First-principles data

Q: What does r2SCAN+rVV10 give for CdGeSe₄Tl₂ (space group I4̄2m)?
A: The magnetic moment is 0.00 μB per formula unit.

Task: estimate the HSE06 result for Ba₂La₂O₅ (space group Cmce).
Answer: magnetic moment 0.00 μB per formula unit